Task: estimate the GGA-PBEsol result for monoclinic IrCo2AgAl4 in C2.
Answer: unit cell volume 621.4 Å³ and number of formula units Z 6

Task: estimate the SG4 result for tetragonal AgCuTeO in P4/nmm.
Answer: unit cell volume (Z = 2) 147.6 Å³

Q: What does GGA-PBEsol give for Rb2CdTiO4 in I-4?
A: The unit cell volume (Z = 2) is 293.8 Å³.

Q: What does r²SCAN+SOC give for tetragonal Sc2RuPd in P4/mmm?
A: The unit cell volume (4 atoms) is 67.92 Å³.

Q: What does r²SCANh give for LiNb13O33 in C2/m?
A: The unit cell volume is 1311 Å³ and the number of formula units Z is 2.

Task: estimate the r²SCAN result for A-type Y2O3 in P-3m1.
Answer: unit cell volume (5 atoms) 67.65 Å³

Q: What does r²SCAN give for tetragonal ditantalum boride in I4/mcm?
A: The unit cell volume (12 atoms) is 162.7 Å³ and the volume per atom is 13.56 Å³.

Q: What does r²SCAN give for orthorhombic HfZr5FeAs2 in Amm2?
A: The unit cell volume (Z = 2) is 346.3 Å³.

Q: What does GGA-PBEsol give for monoclinic K6Hg3O in C2/m?
A: The unit cell volume (20 atoms) is 726.2 Å³ and the volume per atom is 36.31 Å³.

Q: What does MS-B86bl give for orthorhombic CaPbZr2O6 in Imm2?
A: The unit cell volume is 278.1 Å³ and the number of formula units Z is 2.

Task: estimate the MACE-MPA-0 (machine-learned potential) result for rhombohedral TlAl in R-3m.
Answer: unit cell volume (hexagonal axes, Z = 3) 147.3 Å³

Q: What does AM05 give for Ta3Pd2 in I4/mmm?
A: The unit cell volume is 163.2 Å³ and the number of atoms in the cell is 10.